{"formula": "tetragonal GaO (gallium(II) oxide)", "sg": "P41212", "xc": "r²SCAN+SOC", "unit cell volume [Å³]": 256.5, "number of formula units Z": 8}
{"formula": "hexagonal SiO2 (silicon dioxide)", "sg": "P6422", "xc": "DFT (r2SCAN)", "cell volume V [Å³]": 123.0, "number of formula units Z": 3, "volume per atom [Å³]": 13.67}